formula	space group	theory	result
CaFe3O6	C2/m, no. 12	DFT (r2SCAN)	volume of the conventional unit cell 252.2 Å³; number of formula units Z 2; volume per atom 12.61 Å³
BiVWO6	Pna2_1, no. 33	r2SCAN+U	volume of the conventional unit cell 442.4 Å³; number of atoms in the cell 36
Ti3V2Si3	P6_3/mcm, no. 193	DFT (PBE)	volume of the conventional unit cell (Z = 2) 231.4 Å³; volume per atom 14.46 Å³
SrBaSSe	R3m, no. 160	DFT (LDA)	volume of the conventional unit cell (hexagonal axes) 357.6 Å³; number of formula units Z 3